1. CsGaNpBr6 (P312): r²SCAN+U absolute difference between majority- and minority-spin VBM energies 0.11 eV, E_CBM(opposite spin) − E_CBM 0.82 eV
2. C2H9Cl2NNiO4 (P21): r²SCAN+U+rVV10 absolute difference between majority- and minority-spin VBM energies 0.37 eV, E_CBM(opposite spin) − E_CBM 1.36 eV
3. Cs₂Pu₃S₆ (C2/m, #12): r²SCAN+rVV10 absolute difference between majority- and minority-spin VBM energies 1.70 eV, E_CBM(opposite spin) − E_CBM 1.48 eV
4. YIG (Y₃Fe₅O₁₂): r²SCAN+U absolute difference between majority- and minority-spin VBM energies 0.11 eV, E_CBM(opposite spin) − E_CBM 0.60 eV